Computed values

Compound	Space group	Theory	Cell volume (hexagonal axes, Z = 3) [Å³]	Volume per atom [Å³]
rhombohedral GePb₃C₃Sn	R3m, #160	OFR2	497.1	20.71